With DFT-HSE06, we obtain for Cl incorporated on the O sublattice (ClO) in yttrium scandium oxide Y$_{3}$ScO$_{6}$ (Ia$\bar{3}$) a transition level above valence band (+1/0) of 4.70 eV, a transition level below conduction band (+1/0) of 0.67 eV, a transition level above valence band (0/-1) of 5.05 eV and a transition level below conduction band (0/-1) of 0.31 eV.
With DFT-PBEsol, we obtain for Ba2GdInTe5 (Cmc21) a calculated band gap of 0.61 eV.
With BEEF-vdW, we obtain for the (100) surface of FeCoPt$_{2}$ intermetallic (I4/mmm) (9.4 Å film) (remark: doubtful: it includes the strain energy of another functional's geometry) a surface energy of 2.13 J/m².
With DD-RSH-CAM, we obtain for Li incorporated on the Mg sublattice (LiMg) in calcium magnesium diphosphate (P$\bar{1}$) (remark: further charges may be stable) a transition level above valence band (0/-1) of 2.40 eV and a transition level below conduction band (0/-1) of 7.33 eV.
Calculations on C$_{21}$H$_{15}$NS (P$\bar{1}$) with r2SCAN+rVV10 yield a field gradient Vzz (N) of -7.19 ×10²¹ V/m², a field gradient's asymmetry (N) of 0.39, a quadrupole coupling size (N) of 3.55 MHz, a highest NQR line (N) of 3.01 MHz, a field gradient Vzz (S) of 17.6 ×10²¹ V/m² and a field gradient's asymmetry (S) of 0.91.
Calculations on Ti$_{3}$Ta$_{18}$Nb$_{3}$Hg$_{5}$Cd (Cmm2) with DFT-r2SCAN yield a shear modulus of 43 GPa and a Young's modulus of 117 GPa.
With r2SCAN+rVV10, we obtain for C$_{3}$H$_{10}$Cu$_{2}$N$_{14}$ (P$\bar{1}$) a mean Bader charge (Cu) of 1.09 e, a mean Bader charge (C) of 0.31 e, a mean Bader charge (N) of -0.34 e and a mean Bader charge (H) of 0.17 e.
With rev-vdW-DF2, we obtain for BiBr2I (C2/m) a hole mass (harmonic mean over directions) of 1.506 m_e, a shear modulus (Hill average) of 5.43 GPa, a Young's modulus (Hill average) of 14.12 GPa and a Poisson's ratio (Hill average) of 0.300.